Simulation summary

DFT-LDA predicts that half-Heusler HfPdSn (F-43m) has a volume of the unit cell (Z = 4) of 242.8 Å³ and a volume per atom of 20.23 Å³.